Simulation summary

zinc-blende aluminum nitride (+4.5% shear strain between [110] and [001]) was studied in MGGAC (remark: doubtful), where its mean electron mass equals 0.38 m_e.
Within r2SCAN+rVV10, ordered RbMg0.5Cd0.5Cl3 [R-3m] is found to have a mean electron mass of 0.52 m_e.
Within r2SCAN, HoKS4Si [P2_1] is found to have a mean electron mass of 1.40 m_e.
MnO8PtS2 [C2/m] was studied in HSEsol (remark: doubtful), where its mean electron mass equals 3.20 m_e.